{"formula": "Al₄InP₄Sb", "sg": "R3m, #160", "case": "biaxially strained by +3% in the (0001) plane", "xc": "GGA-PBEsol", "cell volume per atom [Å^3/atom]": 24.0}